First-principles data

At the DFT-HSE06 level, Zn<sub>4</sub>InAl<sub>5</sub>S<sub>12</sub> (P1) shows a unit-cell volume of 478.5 Å³, a number of atoms in the cell of 22 and a volume per atom of 21.75 Å³.

According to r2SCAN+rVV10, HgWO<sub>4</sub> (C2/c) has a volume of the conventional unit cell (24 atoms) of 319.9 Å³ and a volume per atom of 13.33 Å³.

According to r2SCAN+rVV10, CuInZrTe4 (P3m1) has a unit cell volume (7 atoms) of 213.3 Å³ and a volume per atom of 30.47 Å³.

According to PET-OMat-S+D3(BJ) (machine-learned potential), TaNb<sub>2</sub>VO<sub>10</sub> (P-4) has a unit-cell volume (Z = 1) of 198.3 Å³ and a volume per atom of 14.16 Å³.

According to HSE06+D3, Hg<sub>3</sub>AsSe<sub>4</sub>I (P6<sub>3</sub>mc) has a unit-cell volume (Z = 2) of 493.9 Å³.

At the DFT-r2SCAN level, Ni<sub>2</sub>GaGe (P2<sub>1</sub>) shows a volume of the unit cell (8 atoms) of 99.04 Å³ and a volume per atom of 12.38 Å³.

At the DFT-PBE level, MoRuN (I-4m2) shows a unit cell volume (Z = 4) of 143.1 Å³.

At the DFT-PBEsol level, vacancy-ordered double perovskite Rb<sub>2</sub>SnCl<sub>6</sub> shows a volume of the unit cell of 1020 Å³ and a number of formula units Z of 4.

At the PBEsol+D3(BJ) level, Ga<sub>2</sub>AlAs<sub>2</sub>Sb (I-4m2) shows a conventional cell volume of 293.0 Å³, a number of formula units Z of 2 and a volume per atom of 24.42 Å³.

At the r2SCAN+rVV10 level, beta-ZnMoO<sub>4</sub> shows a volume of the conventional unit cell of 129.2 Å³ and a number of atoms in the cell of 12.

According to DFT-r2SCAN, VFeCoRh (I-4m2) has a unit cell volume (8 atoms) of 100.4 Å³.

According to DFT-r2SCAN, Sr<sub>2</sub>Pd<sub>4</sub>InSn<sub>3</sub> (P-4m2) has a volume of the unit cell (Z = 1) of 232.6 Å³.

At the DFT-r2SCAN level, LaMoSbO<sub>6</sub> (P-42<sub>1</sub>m) shows a volume of the unit cell of 284.2 Å³ and a number of formula units Z of 2.

At the DFT-PBEsol level, Cd<sub>3</sub>STe<sub>2</sub> (Cm) shows a unit cell volume (12 atoms) of 370.0 Å³.

At the r2SCAN+U level, Ag2HfVO5 (P-1) shows a unit cell volume (72 atoms) of 1183 Å³ and a volume per atom of 16.43 Å³.

At the DFT-HSE06 level, CrPtPdCu (F222) shows a unit-cell volume (16 atoms) of 226.6 Å³ and a volume per atom of 14.16 Å³.

According to MS2, ZrAu<sub>2</sub> (I4/mmm) has a unit-cell volume of 110.0 Å³ and a number of formula units Z of 2.

At the DFT-r2SCAN level, HfZn<sub>2</sub>Ge (P4/mmm) shows a cell volume of 64.28 Å³ and a number of atoms in the cell of 4.

According to DFT-r2SCAN, Zr<sub>3</sub>C<sub>2</sub>O<sub>2</sub> (R-3m) has a unit cell volume (hexagonal axes, Z = 3) of 260.0 Å³ and a volume per atom of 12.38 Å³.

At the MACE-MPA-0 (machine-learned potential) level, Zr<sub>2</sub>NbRh (P4/mmm) shows a unit cell volume of 76.56 Å³, a number of atoms in the cell of 4 and a volume per atom of 19.14 Å³.

At the MACE-MPA-0 (machine-learned potential) level, B32 NaIn shows a unit cell volume of 413.6 Å³ and a number of formula units Z of 8.

According to rVV10, CH<sub>4</sub>N<sub>2</sub>S (P-42<sub>1</sub>m) has a unit cell volume of 194.5 Å³ and a number of atoms in the cell of 16.

At the DFT-PBEsol level, In<sub>2</sub>PSb (R3m) shows a conventional cell volume (hexagonal axes) of 358.3 Å³, a number of atoms in the cell of 12 and a volume per atom of 29.86 Å³.

At the DFT-r2SCAN level, Mo (Fm-3m) shows a cell volume V (4 atoms) of 63.40 Å³.